Calculated properties

formula  space group  theory  conventional cell volume [Å³]  number of formula units Z  volume per atom [Å³]
zinc-blende HgSe  F-43m  Stillinger-Weber (force field)  225.2  4  28.15